Crystal  Symmetry  System  Theory  Remark  Result
hexagonal FeSi  P6/mmm  using the FeGe cell parameters  HISS  doubtful  lowest ω_opt(Γ) (< 0 if imaginary) 144.0 1/cm
Ga6NP2As3  P3m1  -  r²SCAN  -  lowest ω_opt(Γ) (< 0 if imaginary) 43.78 1/cm
InNZr₂ MAX phase  -  (0001)-plane biaxial strain: -1.5%  PET-OMat-S (machine-learned potential)  -  lowest ω_opt(Γ) (< 0 if imaginary) 62.19 1/cm
Zr3W2  I4/mmm  on the lattice of Ta3W2  PET-OMat-S (machine-learned potential)  -  lowest ω_opt(Γ) (< 0 if imaginary) 71.39 1/cm
AlB2-type B₂Zr  -  +6.75% [11-20]/[1-100] shear strain  HSE12+SOC  -  lowest ω_opt(Γ) (< 0 if imaginary) 444.6 1/cm
orthorhombic Au₃Mn₂Ni₃  Pmmm  -  r²SCAN  -  lowest ω_opt(Γ) (< 0 if imaginary) 76.82 1/cm
trigonal S₅Se₃W₄  P3m1  -  GFN1-xTB (tight binding)  doubtful: it relaxed to a cell whose proportions differ from the given one's by over 8%  lowest ω_opt(Γ) (< 0 if imaginary) 16.36 1/cm
Ca3MgF8  Immm  -  r²SCAN  -  lowest ω_opt(Γ) (< 0 if imaginary) 40.44 1/cm; ⟨ε_∞⟩ 2.021; direction-averaged n(0) 1.422
rhombohedral O₆Sc₂SnSr  R3  -  r²SCAN  -  lowest ω_opt(Γ) (< 0 if imaginary) 116.5 1/cm; ⟨ε_∞⟩ 4.086; direction-averaged n(0) 2.021; linear birefringence (e-ray index minus o-ray index) -0.068
tetragonal LiNaSe  P4₂/mmc  -  PET-MAD-S 1.6 (machine-learned potential)  -  lowest ω_opt(Γ) (< 0 if imaginary) 74.36 1/cm
hexagonal AlHf₂  P-62m  -  GGA-PBEsol  -  lowest ω_opt(Γ) (< 0 if imaginary) 99.03 1/cm
monoclinic CaLiLuS₃  C2/m  -  PET-MAD-S 1.6 (machine-learned potential)  -  lowest ω_opt(Γ) (< 0 if imaginary) 73.56 1/cm